Simulation summary

tetragonal Ru₂CoAl₂ (space group I4/mmm, no. 139) was studied in DFT-PBEsol, where its volume of the conventional unit cell (Z = 2) equals 130.8 Å³.
Within PET-OMAD-S (machine-learned potential), Be3Hg2ZnS6 (space group P3m1) is found to have a volume of the conventional unit cell of 219.6 Å³ and a number of atoms in the cell of 12.
Ba3V2O8 (space group R-3m) was studied in DFT-PBEsol, where its volume of the conventional unit cell (hexagonal axes) equals 603.1 Å³ and its number of atoms in the cell equals 39.
tetragonal CsBaRu₄P₄ (space group P4/mmm, no. 123) was studied in DFT-PBE, where its volume of the conventional unit cell (Z = 1) equals 216.5 Å³.
chalcopyrite-type zinc silicon phosphide was studied in rev-vdW-DF2, where its volume of the conventional unit cell equals 305.6 Å³ and its number of atoms in the cell equals 16.
monoclinic TlGa₂Cl₈ (space group C2/m, no. 12) was studied in r2SCAN+rVV10, where its volume of the conventional unit cell equals 614.0 Å³, its number of atoms in the cell equals 22 and its volume per atom equals 27.91 Å³.
Within r2SCAN+U, triclinic NiFeF₆ (space group P1̄, no. 2) is found to have a volume of the conventional unit cell (8 atoms) of 92.96 Å³.
LiGaGe (space group F-43m) was studied in PET-OMat-S (machine-learned potential), where its volume of the conventional unit cell (12 atoms) equals 217.0 Å³.
Within PET-MAD-S 1.6 (machine-learned potential), BeZn3S4 (space group P-43m) is found to have a volume of the conventional unit cell of 145.4 Å³ and a number of atoms in the cell of 8.
Within DFT-r2SCAN, BaMg2PtSi (space group I4mm) is found to have a volume of the conventional unit cell of 234.3 Å³, a number of atoms in the cell of 10 and a volume per atom of 23.43 Å³.
tetragonal BaSr₃F₄I₄ (space group I4mm, no. 107) was studied in DFT-PBE, where its volume of the conventional unit cell equals 739.5 Å³ and its number of formula units Z equals 2.
Within HSE06+D3(BJ), triclinic C₁₀H₁₂Cl₂AgN₄O₂ (space group P1̄, no. 2) is found to have a volume of the conventional unit cell (31 atoms) of 327.8 Å³.